| crystal | symmetry | method | result |
|---|---|---|---|
| FeMnTe4 | P2/m | r²SCAN+rVV10 | net magnetization 0.41 T; spin polarisation at the Fermi level 43 % |
| VCr3AlTe8 | R3m | r²SCAN+rVV10 | net magnetization 0.33 T; spin polarisation at the Fermi level 90 % |
| RhCs2Br2Cl4 | I4/mmm | r²SCAN+rVV10 | net magnetization 0.044 T; spin polarisation at the Fermi level -100 % |
| RuMnHf2 | Fm-3m | DFT-r2SCAN | net magnetization 0.20 T; spin polarisation at the Fermi level -34 % |
| CoUSe3 | Pnma | DFT-r2SCAN | net magnetization 0.33 T; spin polarisation at the Fermi level 100 % |
| Co5YSi3 | P6_3/m | DFT-r2SCAN | net magnetization 0.15 T; spin polarisation at the Fermi level 4 % |
| ordered V3Sn0.25Ge0.75 | Pmmm | DFT-r2SCAN | net magnetization 0.099 T; spin polarisation at the Fermi level -19 % |
| Ga6Fe6Yb | Immm | DFT-r2SCAN | net magnetization 0.78 T; spin polarisation at the Fermi level 30 % |
| GdRu3B2 | P6/mmm | DFT-r2SCAN | net magnetization 0.96 T; spin polarisation at the Fermi level 18 % |
| CaYPd | C2/m | DFT-r2SCAN | net magnetization 0.015 T; spin polarisation at the Fermi level -3 % |
| Ti3Cu3O | Fd-3m | DFT-r2SCAN | net magnetization 0.17 T; spin polarisation at the Fermi level 12 % |
| PuSbI6 | C2 | r²SCAN+rVV10 | net magnetization 0.17 T |
| Pu4NaBr10 | I4/m | r²SCAN+U | net magnetization 0.56 T; spin polarisation at the Fermi level 100 % |
| UP4S12 | I4_1/a | r²SCAN+rVV10 | net magnetization 0.057 T |
| Co3P6O20 | C2221 | r²SCAN+U | net magnetization 0.086 T |
| Cu2CeKF8 | I422 | r²SCAN+U | net magnetization 0.067 T |